Simulation summary

Task: estimate the r2SCAN+U shifted to the HSE06 gap result for Tl3MgNi2F9 (space group P-3m1).
Answer: long-wavelength refractive index 1.81, ε_inf 3.27, refractive index at a wavelength of 589 nm 1.84, birefringence in the long-wavelength limit 0.000, birefringence at a wavelength of 589 nm 0.000 and Abbe number (νd) 36

Q: What does r2SCAN+rVV10 shifted to the HSE06 gap give for C16H14FeN6S4 (space group P-1, triclinic)?
A: The long-wavelength refractive index is 1.83, the ε_inf is 3.35, the refractive index at a wavelength of 589 nm is 1.88, the birefringence in the long-wavelength limit is 0.247, the birefringence at a wavelength of 589 nm is 0.284 and the direct absorption edge (α = 1 μm⁻¹) is 3.42 eV.

Q: What does r2SCAN+rVV10 shifted to the HSE06 gap give for Rb2RuCl2F4 (space group C2/m, monoclinic)?
A: The long-wavelength refractive index is 1.70, the ε_inf is 2.89, the refractive index at a wavelength of 589 nm is 1.76, the birefringence in the long-wavelength limit is 0.207, the birefringence at a wavelength of 589 nm is 0.257 and the direct absorption edge (α = 1 μm⁻¹) is 2.24 eV.

Task: estimate the r2SCAN+rVV10 shifted to the HSE06 gap result for C16H20Mo6N6NiO22 (space group P-1, triclinic).
Answer: long-wavelength refractive index 2.01, ε_inf 4.06, refractive index at a wavelength of 589 nm 2.09, birefringence in the long-wavelength limit 0.272, birefringence at a wavelength of 589 nm 0.314 and Abbe number (νd) 18

Task: estimate the r2SCAN+rVV10 shifted to the HSE06 gap result for TlAgPuBr6 (space group P-31c, trigonal).
Answer: long-wavelength refractive index 2.16, ε_inf 4.66, refractive index at a wavelength of 589 nm 2.10, birefringence in the long-wavelength limit 0.051, birefringence at a wavelength of 589 nm 0.059 and direct absorption edge (α = 1 μm⁻¹) 1.16 eV

Q: What does r2SCAN shifted to the HSE06 gap give for Ba3P3N7 (space group P2/c, monoclinic)?
A: The long-wavelength refractive index is 2.11, the ε_inf is 4.43, the refractive index at a wavelength of 589 nm is 2.16, the birefringence in the long-wavelength limit is 0.048, the birefringence at a wavelength of 589 nm is 0.060 and the Abbe number (νd) is 29.

Task: estimate the r2SCAN+rVV10 shifted to the HSE06 gap result for C10H6Br4Cl2CuN2 (space group C2/c, monoclinic).
Answer: long-wavelength refractive index 1.84, ε_inf 3.39, refractive index at a wavelength of 589 nm 1.89, birefringence in the long-wavelength limit 0.184, birefringence at a wavelength of 589 nm 0.189 and Abbe number (νd) 19

Q: What does r2SCAN shifted to the HSE06 gap give for Ni(IO3)2 (nickel(II) iodate) (space group P2_1, monoclinic)?
A: The long-wavelength refractive index is 2.01, the ε_inf is 4.04, the refractive index at a wavelength of 589 nm is 2.06, the birefringence in the long-wavelength limit is 0.192, the birefringence at a wavelength of 589 nm is 0.211 and the Abbe number (νd) is 28.

Task: estimate the r2SCAN shifted to the HSE06 gap result for ZnCm2TiO6 (space group P2_1/c, monoclinic).
Answer: long-wavelength refractive index 2.20, ε_inf 4.86, refractive index at a wavelength of 589 nm 2.26, birefringence in the long-wavelength limit 0.032, birefringence at a wavelength of 589 nm 0.037 and Abbe number (νd) 30

Q: What does r2SCAN+rVV10 shifted to the HSE06 gap give for Cs3TbBi2Te6 (space group C2/m, monoclinic)?
A: The long-wavelength refractive index is 2.96, the ε_inf is 8.79, the refractive index at a wavelength of 589 nm is 3.67, the birefringence in the long-wavelength limit is 0.292, the birefringence at a wavelength of 589 nm is 0.719 and the direct absorption edge (α = 1 μm⁻¹) is 2.45 eV.

Q: What does r2SCAN+U shifted to the HSE06 gap give for Zn2Mn9O13 (space group P-1, triclinic)?
A: The long-wavelength refractive index is 2.49, the ε_inf is 6.21, the refractive index at a wavelength of 589 nm is 2.00, the birefringence in the long-wavelength limit is 0.720, the birefringence at a wavelength of 589 nm is 0.649 and the direct absorption edge (α = 1 μm⁻¹) is 1.21 eV.

Q: What does r2SCAN+rVV10 shifted to the HSE06 gap give for PbTe (lead(II) telluride) (space group P6_3/mmc, hexagonal)?
A: The long-wavelength refractive index is 3.55, the ε_inf is 12.6, the refractive index at a wavelength of 589 nm is 5.84, the birefringence in the long-wavelength limit is 0.996, the birefringence at a wavelength of 589 nm is 3.580 and the direct absorption edge (α = 1 μm⁻¹) is 1.53 eV.
In the lab, PbTe (Fm-3m) shows a refractive index of 5.66 (at 10000 nm, 300 K) and an electronic permittivity of 31.8.

Task: estimate the r2SCAN+rVV10 shifted to the HSE06 gap result for CsInGeCl6 (space group P312, trigonal).
Answer: long-wavelength refractive index 1.78, ε_inf 3.15, refractive index at a wavelength of 589 nm 1.82, birefringence in the long-wavelength limit 0.022, birefringence at a wavelength of 589 nm 0.025 and Abbe number (νd) 25

Q: What does r2SCAN+U shifted to the HSE06 gap give for K2CoCr4O14·2H2O (space group P-1, triclinic)?
A: The long-wavelength refractive index is 2.00, the ε_inf is 3.99, the refractive index at a wavelength of 589 nm is 2.11, the birefringence in the long-wavelength limit is 0.131, the birefringence at a wavelength of 589 nm is 0.169 and the Abbe number (νd) is 10.

Task: estimate the r2SCAN shifted to the HSE06 gap result for Cs2NpO2(SO4)2 (space group P2_1/c, monoclinic).
Answer: long-wavelength refractive index 1.64, ε_inf 2.71, refractive index at a wavelength of 589 nm 1.67, birefringence in the long-wavelength limit 0.037, birefringence at a wavelength of 589 nm 0.029 and Abbe number (νd) 32

Q: What does r2SCAN+rVV10 shifted to the HSE06 gap give for Na3CePu3S8 (space group R-3m, rhombohedral)?
A: The long-wavelength refractive index is 2.54, the ε_inf is 6.46, the refractive index at a wavelength of 589 nm is 2.83, the birefringence in the long-wavelength limit is 0.545, the birefringence at a wavelength of 589 nm is 0.814 and the direct absorption edge (α = 1 μm⁻¹) is 1.38 eV.